Computed values

ScZr₂Al (P4/mmm) was studied in PBEsol, where its lowest ω_opt(Γ) (< 0 if imaginary) equals 113.9 cm⁻¹, its coefficient of linear expansion at 300 K averaged over the three principal axes equals 8.793 ×10⁻⁶ K⁻¹, its Grüneisen constant γ at 300 K equals 1.212, its Cp (300 K) equals 97.84 J/(mol K) and its entropy at 298.15 K equals 133.68 J/(mol K).
Within PBEsol, InB₄P₄Sb (I4̄) is found to have a lowest ω_opt(Γ) (< 0 if imaginary) of 133.4 cm⁻¹, an average electronic part of the relative permittivity of 12.15, a coefficient of linear expansion at 300 K averaged over the three principal axes of 3.838 ×10⁻⁶ K⁻¹, a Grüneisen constant γ at 300 K of 0.733, a Cp (300 K) of 178.0 J/(mol K) and an entropy at 298.15 K of 166.6 J/(mol K).
AlIn5N6 (R3) was studied in PBEsol, where its lowest ω_opt(Γ) (< 0 if imaginary) equals 89.48 cm⁻¹, its coefficient of linear expansion at 300 K averaged over the three principal axes equals 3.719 ×10⁻⁶ K⁻¹, its Grüneisen constant γ at 300 K equals 0.739, its Cp (300 K) equals 228.4 J/(mol K) and its entropy at 298.15 K equals 248.8 J/(mol K).
CaBi₂O₆ (P3̄1m) was studied in r²SCAN, where its lowest ω_opt(Γ) (< 0 if imaginary) equals 73.99 cm⁻¹, its coefficient of linear expansion at 300 K averaged over the three principal axes equals 7.759 ×10⁻⁶ K⁻¹, its Grüneisen constant γ at 300 K equals 0.848, its Cp (300 K) equals 179.46 J/(mol K) and its entropy at 298.15 K equals 196.83 J/(mol K).